Crystal & Space group & Theory & Remark & Bulk over shear modulus & Longitudinal sound speed [km/s] & Transverse sound speed [km/s] & Mean sound speed [km/s] & Debye temperature [K] & Minimum lattice thermal conductivity [W/(m K)] \\
\hline
Sr3GaAlGe2 (strontium gallium aluminum germanide) & Imm2, orthorhombic & r2SCAN & metallic, and in good metals electrons carry most of the heat & 1.32 & 4.58 & 2.81 & 3.10 & 305 & 0.62 \\
CrBr2 (chromium bromide) & C2/m, monoclinic & r²SCAN+U+rVV10 & - & 1.89 & 2.78 & 1.55 & 1.73 & 172 & 0.37 \\
WCrB2 (tungsten chromium boride) & Amm2, orthorhombic & r2SCAN & metallic, and in good metals electrons carry most of the heat & 1.41 & 7.13 & 4.30 & 4.76 & 668 & 1.9 \\
C15H15NO2 & P-1, triclinic & r²SCAN+rVV10 & - & 2.25 & 3.87 & 2.05 & 2.29 & 333 & 1.1 \\